Calculated properties

MnCrFeO<sub>4</sub> [Imma]
functional: DFT (r2SCAN)
net moment per formula unit: 3.00 μB

Al2MoTe4 [P21/m]
functional: r2SCAN+rVV10
magnetic moment: 0.00 μB per formula unit

TaN<sub>2</sub> (tantalum dinitride) [C2/m]
functional: DFT (r2SCAN)
net moment: 0.00 μB/formula unit

KPdF<sub>4</sub> [C2/c]
functional: r2SCAN+rVV10
net magnetic moment: 0.00 μB/formula unit

CsNiPtGe<sub>2</sub> [C2]
functional: DFT (r2SCAN)
total spin moment: 0.00 μB/formula unit

CrPdAl2 [P4/mmm]
functional: DFT (r2SCAN)
magnetic moment: 0.00 μB per formula unit

Tl2CuNbSe4 [C2]
functional: hybrid DFT (HSE06)
total spin moment: 0.00 μB per formula unit

NbF<sub>5</sub> (niobium pentafluoride) [C2/m]
functional: DFT (r2SCAN)
magnetic moment per formula unit: 0.00 μB

Rh<sub>2</sub>CoBi [I4/mmm]
functional: DFT (PBEsol)
remark: another spin order may be lower
magnetic moment: 2.09 μB/formula unit

Zr<sub>4</sub>WMo<sub>3</sub>B<sub>4</sub>N<sub>4</sub> [Pmm2]
functional: DFT (r2SCAN)
net magnetisation per formula unit: 0.00 Bohr magnetons

KNdTe<sub>2</sub> [R-3m]
functional: DFT (r2SCAN)
remark: other calculations of this phase find no net moment
total magnetic moment: 3.00 μB per formula unit

IrCoZn<sub>2</sub> [P4/mmm]
functional: rSCAN
remark: another spin order may be lower
total spin moment: 1.40 μB per formula unit

Li2Cr2TiS6 [C2/m]
functional: DFT (r2SCAN)
magnetic moment per formula unit: 0.00 μB

YMnPb [P63/mmc]
functional: DFT (r2SCAN)
remark: another spin order may be lower
magnetic moment per formula unit: 3.89 μB

Ti<sub>2</sub>Mn<sub>3</sub>Al [P6<sub>3</sub>/mmc]
functional: DFT (r2SCAN)
magnetic moment: 0.00 μB/formula unit

CdAsO<sub>2</sub>F [P1]
functional: HSE06+D3
net magnetic moment: 0.00 μB per formula unit

GeAs<sub>2</sub>Se<sub>5</sub> [P2]
functional: r2SCAN+rVV10
net magnetisation per formula unit: 0.00 Bohr magnetons

VRh<sub>2</sub>Cu [P4/mmm]
functional: DFT (r2SCAN)
net moment: 0.3 μB/formula unit

Tl<sub>2</sub>VCl<sub>5</sub>Br [I4mm]
functional: DFT (PBEsol)
remark: another spin order may be lower
total spin moment per formula unit: 1.00 μB

Mg<sub>2</sub>Si<sub>2</sub>AsP<sub>3</sub> [C2]
functional: DFT (r2SCAN)
total magnetic moment: 0.00 μB per formula unit

ScZr2Ga [P4/mmm]
functional: DFT (r2SCAN)
net magnetic moment: 0.00 μB per formula unit

FeCoNi<sub>3</sub> [Cm]
functional: DFT (PBEsol)
net magnetic moment: 6.06 μB/formula unit

tetragonal Ba2MnO6W [I4/mmm]
functional: AK13
remark: not the ground state
total spin moment: 5.00 μB per formula unit

La<sub>6</sub>Sn<sub>3</sub>N<sub>2</sub> [I4/mmm]
functional: hybrid DFT (HSE06)
net magnetic moment: 0.00 μB/formula unit

IrCu [Pm-3m]
functional: DFT (PBEsol)
remark: doubtful; another spin order may be lower
net moment: 0.55 μB/formula unit

Cu4(SO4)Te [P4/n]
functional: r2SCAN+rVV10
magnetic moment per formula unit: 0.00 μB

CdRhF<sub>6</sub> [R-3]
functional: hybrid DFT (HSE06)
magnetic moment per formula unit: 1.00 μB

YCuS<sub>2</sub> [Pnma]
functional: DFT (PBE)
total spin moment per formula unit: 0.00 μB

CaTaO2N [Pmc21]
functional: hybrid DFT (HSE06)
net moment: 0.00 μB/formula unit

CuF3 [C2/m]
functional: vdW-DF-C09
remark: doubtful: the run may have ended in a false, metastable or unconverged electronic or spin state
magnetic moment: 0.00 μB per formula unit

Nb<sub>2</sub>VSnSe<sub>8</sub> [P3m1]
functional: r2SCAN+rVV10
remark: another spin order may be lower
total magnetic moment: 1.58 μB per formula unit

TiFe2Ga [Fm-3m]
functional: LDA (VWN)
magnetic moment: 0.89 μB per formula unit